Calculations on MgHgZn2Se4 (space group I-42m) with r²SCAN+rVV10 yield a temperature derivative of thermal pressure in the a direction at room temperature of 0.98 MPa/K, a temperature derivative of thermal pressure in the b direction at room temperature of 0.98 MPa/K and a c-axis thermal pressure coefficient at room temperature of 1.0 MPa/K.
With r²SCAN, we obtain for ordered Ge₀.₁₂₅Si₀.₈₇₅O₂ (space group #152) a temperature derivative of thermal pressure in the a direction at room temperature of 0.91 MPa/K, a temperature derivative of thermal pressure in the b direction at room temperature of 0.91 MPa/K and a c-axis thermal pressure coefficient at room temperature of 0.63 MPa/K.
Calculations on SrV4O9 (space group P4/n) with r²SCAN+U yield a temperature derivative of thermal pressure in the a direction at room temperature of 1.6 MPa/K, a temperature derivative of thermal pressure in the b direction at room temperature of 1.6 MPa/K and a c-axis thermal pressure coefficient at room temperature of 1.3 MPa/K.